Computed values

We ran r²SCAN+rVV10 on Cs2YbCl4 (I4/mmm) and found that its cesium 5p occupation number per atom is 5.9, its cesium 5p band centre (filled states only, valence band top at zero) is -10.86 eV, its ytterbium 5d occupation number per atom is 1.0, its ytterbium 5d band centre (filled states only, valence band top at zero) is -6.37 eV, its ytterbium 4f occupation number per atom is 13.9 and its ytterbium 4f band centre (filled states only, valence band top at zero) is -0.09 eV.
When Mn2VSn (Fm-3m) is calculated with DFT-r2SCAN, the tin 5p occupation number per atom is 3.5 and the occupied Sn 5p band centre relative to EF is -4.01 eV.
When Y6PtAu5 (Immm) is calculated with DFT-r2SCAN, the yttrium 4d occupation number per atom is 2.1, the occupied Y 4d band centre relative to EF is -2.67 eV, the platinum 5d occupation number per atom is 9.0, the occupied Pt 5d band centre relative to EF is -3.37 eV, the gold 5d occupation number per atom is 9.6 and the occupied Au 5d band centre relative to EF is -5.06 eV.
When KPr2TaO6 (C2/m) is calculated with DFT-r2SCAN, the oxygen 2p occupation number per atom is 4.9 and the oxygen 2p band centre (filled states only, valence band top at zero) is -1.78 eV.
We ran DFT-r2SCAN on Zr3Ir2AuZn3 (P-62m) and found that its zirconium 4d occupation number per atom is 3.2, its occupied Zr 4d band centre relative to EF is -2.51 eV, its iridium 5d occupation number per atom is 8.1, its occupied Ir 5d band centre relative to EF is -3.09 eV, its gold 5d occupation number per atom is 9.7 and its occupied Au 5d band centre relative to EF is -5.26 eV.
When YCoIn4 (Cmcm) is calculated with DFT-r2SCAN, the indium 5p occupation number per atom is 2.1 and the occupied In 5p band centre relative to EF is -3.34 eV.
We ran DFT-r2SCAN on CrFeAl12 (Amm2) and found that its chromium 3d occupation number per atom is 5.7, its occupied Cr 3d band centre relative to EF is -1.63 eV, its iron 3d occupation number per atom is 7.2, its occupied Fe 3d band centre relative to EF is -1.81 eV, its aluminum 3p occupation number per atom is 2.1 and its occupied Al 3p band centre relative to EF is -4.23 eV.
When Y11Pd4Al9 (Cmmm) is calculated with DFT-r2SCAN, the yttrium 4d occupation number per atom is 2.1, the occupied Y 4d band centre relative to EF is -2.12 eV, the palladium 4d occupation number per atom is 9.2, the occupied Pd 4d band centre relative to EF is -3.78 eV, the aluminum 3p occupation number per atom is 2.3 and the occupied Al 3p band centre relative to EF is -2.08 eV.
We ran DFT-r2SCAN on Na6Po2O (P-3m1) and found that its polonium 6p occupation number per atom is 5.2, its polonium 6p band centre (filled states only, valence band top at zero) is -1.13 eV, its oxygen 2p occupation number per atom is 5.4 and its oxygen 2p band centre (filled states only, valence band top at zero) is -1.01 eV.
We ran DFT-r2SCAN on NaGa3O2F6 (P-3m1) and found that its gallium 4s occupation number per atom is 0.5, its gallium 4s band centre (filled states only, valence band top at zero) is -5.37 eV, its gallium 4p occupation number per atom is 0.6, its gallium 4p band centre (filled states only, valence band top at zero) is -3.52 eV, its oxygen 2p occupation number per atom is 4.9 and its oxygen 2p band centre (filled states only, valence band top at zero) is -1.34 eV.
We ran r²SCAN+rVV10 on Tl2ThSnS4 (P2/m) and found that its thallium 6s occupation number per atom is 1.9, its thallium 6s band centre (filled states only, valence band top at zero) is -4.95 eV, its thallium 6p occupation number per atom is 0.9, its thorium 6d occupation number per atom is 2.3, its thorium 5f occupation number per atom is 0.6 and its thorium 5f band centre (filled states only, valence band top at zero) is -2.32 eV.
We ran DFT-r2SCAN on Mg5InSn4 (P4/mmm) and found that its tin 5p occupation number per atom is 3.3 and its occupied Sn 5p band centre relative to EF is -2.94 eV.
When La2ScIn2 (C2/m) is calculated with DFT-r2SCAN, the lanthanum 5d occupation number per atom is 2.0, the occupied La 5d band centre relative to EF is -1.12 eV, the lanthanum 4f occupation number per atom is 0.1, the occupied La 4f band centre relative to EF is -0.69 eV, the scandium 3d occupation number per atom is 1.6 and the occupied Sc 3d band centre relative to EF is -0.90 eV.
When MnNi4Sb (C2/m) is calculated with DFT-r2SCAN, the antimony 5p occupation number per atom is 3.7 and the occupied Sb 5p band centre relative to EF is -5.25 eV.
We ran DFT-r2SCAN on Ti5C4N (R-3m) and found that its titanium 3d occupation number per atom is 2.6, its occupied Ti 3d band centre relative to EF is -3.58 eV, its carbon 2p occupation number per atom is 3.3, its occupied C 2p band centre relative to EF is -3.42 eV, its nitrogen 2p occupation number per atom is 4.2 and its occupied N 2p band centre relative to EF is -4.95 eV.
We ran DFT-r2SCAN on Ra2LuReO6 (Fm-3m) and found that its lutetium 5d occupation number per atom is 1.4, its occupied Lu 5d band centre relative to EF is -4.88 eV, its lutetium 4f occupation number per atom is 14, its occupied Lu 4f band centre relative to EF is -3.94 eV, its rhenium 5d occupation number per atom is 4.4 and its occupied Re 5d band centre relative to EF is -4.71 eV.
When Ca6AsP2N (P21/c) is calculated with DFT-r2SCAN, the nitrogen 2p occupation number per atom is 4.9 and the nitrogen 2p band centre (filled states only, valence band top at zero) is -1.36 eV.
When Ca2LaScS4 (P2/m) is calculated with DFT-r2SCAN, the lanthanum 5d occupation number per atom is 2.2, the lanthanum 4f occupation number per atom is 0.2, the occupied La 4f band centre relative to EF is -3.35 eV, the scandium 3d occupation number per atom is 1.8, the occupied Sc 3d band centre relative to EF is -3.05 eV and the sulfur 3p occupation number per atom is 5.0.
When Y5Ir4In (P4/mmm) is calculated with DFT-r2SCAN, the indium 5p occupation number per atom is 2.3 and the occupied In 5p band centre relative to EF is -2.01 eV.
When C16H24Mn3N22O10 (P-1) is calculated with r²SCAN+rVV10, the manganese 3d occupation number per atom is 5.2, the manganese 3d band centre (filled states only, valence band top at zero) is -2.00 eV, the carbon 2p occupation number per atom is 2.4, the carbon 2p band centre (filled states only, valence band top at zero) is -6.74 eV, the oxygen 2p occupation number per atom is 4.9 and the oxygen 2p band centre (filled states only, valence band top at zero) is -5.33 eV.
When Ti4V2C3As3 (C2/c) is calculated with DFT-r2SCAN, the arsenic 4s occupation number per atom is 1.6, the occupied As 4s band centre relative to EF is -11.38 eV, the arsenic 4p occupation number per atom is 3.7 and the occupied As 4p band centre relative to EF is -3.55 eV.
When PtAu2Sn8 (C2/m) is calculated with DFT-r2SCAN, the tin 5p occupation number per atom is 2.5 and the occupied Sn 5p band centre relative to EF is -3.11 eV.
When C24H20Cl2O2 (P-1) is calculated with r²SCAN+rVV10, the carbon 2p occupation number per atom is 2.8, the carbon 2p band centre (filled states only, valence band top at zero) is -4.78 eV, the hydrogen 1s occupation number per atom is 0.7, the hydrogen 1s band centre (filled states only, valence band top at zero) is -5.20 eV, the oxygen 2p occupation number per atom is 4.6 and the oxygen 2p band centre (filled states only, valence band top at zero) is -3.48 eV.
We ran r²SCAN+rVV10 on Pt3GaO8 (R-3m) and found that its oxygen 2p occupation number per atom is 4.8 and its occupied O 2p band centre relative to EF is -3.69 eV.